With r2SCAN, we obtain for Be incorporated on Al or Ga sites at the Al0.25Ga0.75As/GaAs(001) heterojunction interface (0.78×10¹⁴ per cm²) a segregation energy (from the interior of GaAs) of 0.03 eV and a segregation energy (from the interior of Al0.25Ga0.75As) of -0.05 eV.
With MACE-MPA-0 (machine-learned potential), we obtain for Mg2S4Zr in C2/m, No. 12 an elastic Debye temperature of 326.5 K.